| Compound | Space group | Method | Result |
|---|---|---|---|
| InAsAl2P4 | P3m1 | DFT-PBEsol | cell volume V 176.0 Å³; number of formula units Z 1 |
| Cl10FeGd6 | P-1, No. 2 | r2SCAN+rVV10 | cell volume V 465.6 Å³; number of atoms in the cell 17 |
| Ag3TaTe4 | P-43m, No. 215 | r2SCAN+rVV10 | cell volume V 257.3 Å³; number of formula units Z 1 |
| S2Sc4Zn | Cmcm, No. 63 | DFT-r2SCAN | cell volume V (28 atoms) 548.0 Å³ |
| IrMnRh2 | I4/mmm, No. 139 | DFT-r2SCAN | cell volume V (Z = 2) 110.4 Å³ |
| Ge4S2Se3Sn | R3m, No. 160 | DFT-HSE06 | cell volume V (hexagonal axes) 700.4 Å³; number of formula units Z 3 |
| mercuric selenide | R3m, No. 160 | optB88-vdW | cell volume V (hexagonal axes, 18 atoms) 551.5 Å³ |
| Cs3La3Te5S | Cm | MACE-MPA-0 (machine-learned potential) | cell volume V (Z = 2) 1029 Å³ |
| ordered Al0.75In1.25O3 | P1, No. 1 | DFT-PBE | cell volume V 217.9 Å³; number of atoms in the cell 20; volume per atom 10.90 Å³ |
| titanium(IV) carbonate | P21/c, No. 14 | r2SCAN+rVV10 | cell volume V 194.2 Å³; number of atoms in the cell 18 |
| MgSc5Si | P-1, No. 2 | DFT-r2SCAN | cell volume V (70 atoms) 1587 Å³ |
| CoNi3Si4 | Pmc21, No. 26 | DFT-PBEsol | cell volume V (Z = 2) 187.4 Å³; volume per atom 11.72 Å³ |